| Compound | Symmetry | Case | Theory | Electronic heat capacity coefficient γ [mJ/(mol K²)] |
|---|---|---|---|---|
| Pd6In2SnSb | P-6m2 | - | PBEsol+DMFT | 11.64 |
| VSn2S4Se2 | C2/m | - | PBEsol+DMFT | 28.935 |
| CrRhPtPd | P4mm, No. 99 | (100)-plane biaxial strain: -1.5% | PBEsol+DMFT | 15.492 |
| Pd4Ni5 | I4/mmm, No. 139 | - | PBEsol+DMFT | 183.42 |
| MoCoNi2 | P4/mmm, No. 123 | - | PBEsol+DMFT | 20.252 |
| Sc2FeCo3 | R-3m, No. 166 | (0001)-plane biaxial strain: +1.6% | PBEsol+DMFT | 52.254 |
| NbMoSeTe3 | P3m1, No. 156 | (0001)-plane biaxial strain: -3% | PBEsol+DMFT | 12.162 |
| NbFe2In | Fm-3m | - | PBEsol+DMFT | 3.272 |
| ZrNiAuAl | P-3m1 | - | PBEsol+DMFT | 5.820 |
| TiWCr2N2 | P4mm, No. 99 | (110) face, film thickness 6.2 Å | PBEsol+DMFT | 13.146 |
| TaTiMoPd | P4mm, No. 99 | under +1.5% shear between [100] and [001] | PBEsol+DMFT | 7.728 |
| Y3Ru2Ni | P4/mmm, No. 123 | - | PBEsol+DMFT | 6.000 |